[r2SCAN meta-GGA] Nb₂O₁₁SrV₂ (space group Cc, No. 9): cell volume (64 atoms) = 942.1 Å³
[r2SCAN meta-GGA] LaO₁₁Ta₃Zr (space group C2, No. 5): cell volume = 856.3 Å³, number of formula units Z = 4